DFT results

Zr2GeSiO8 [#82] / r2SCAN+D3(BJ) / cell volume 242.3 Å³ / number of formula units Z 2
In3NAs2 [Imm2] / PBEsol / cell volume (12 atoms) 278.0 Å³
Sr2Zn2O2SeS [#156] / r²SCAN / cell volume 159.3 Å³ / number of atoms in the cell 8 / volume per atom 19.91 Å³
strontium gallium sulfide SrGaS3 [#5] / r²SCAN / cell volume 3851 Å³ / number of formula units Z 32 / volume per atom 24.07 Å³
ScLuO3 [P3m1] / MACE-MPA-0 (machine-learned potential) / cell volume 59.98 Å³ / number of atoms in the cell 5
Hg3Zn3Se3STe2 [#8] / r²SCAN / cell volume (Z = 2) 657.5 Å³ / volume per atom 27.40 Å³
SO3 [P6322] / PBEsol / cell volume 59.55 Å³ / number of atoms in the cell 8
magnesium zinc selenide MgZnSe2 [#166] / r²SCAN / cell volume (hexagonal axes) 236.0 Å³ / number of formula units Z 3 / volume per atom 19.67 Å³